Simulation summary

Task: estimate the GGA-PBEsol result for Fe5Ir6Ga [C2/m] (remark: not the ground state).
Answer: total magnetization per formula unit 10.27 μB